Calculated properties

LiInSe2 in #166 was studied in r²SCAN+D4, where its cell volume per atom equals 21.4 Å³ per atom.
Within DFT-r2SCAN, Mn5O6 in #5 is found to have a cell volume per atom of 11.8 Å³ per atom.